Computed values

| crystal | space group | system | theory | electron work function [eV] |
|---|---|---|---|---|
| Hf2W3Ru | R-3m | (0001) surface | DFT (r2SCAN) | 3.29 |
| Bi<sub>2</sub>SnZr<sub>6</sub>(0001) | P-62m | Zr<sub>3</sub>Bi<sub>2</sub> termination above Zr<sub>3</sub>Sn | DFT (r2SCAN) | 3.65 |
| GaTi<sub>3</sub>N(100) | P4/mbm | slab thickness = 11.3 Å | r²SCAN+SOC | 2.69 |
| Hf<sub>3</sub>PTe<sub>3</sub>(010) | P2<sub>1</sub>/m | slab thickness = 5.7 Å | hybrid DFT (HSE06) | 4.45 |
| LaY2Ni9 | R-3m | (0001) surface, ending in half a plane of Ni over Y | DFT (r2SCAN) | 3.08 |
| C11b MoGe<sub>2</sub>(001) | - | Ge termination above Mo | DFT (r2SCAN) | 4.50 |
| Mg2Ir5GaB2 | P4/mbm | (100) surface, ending in Ir over Mg | DFT (r2SCAN) | 4.43 |
| AlCa<sub>2</sub>F<sub>8</sub>(100) | C2/m | slab thickness = 8.8 Å | hybrid DFT (HSE06) | 8.90 |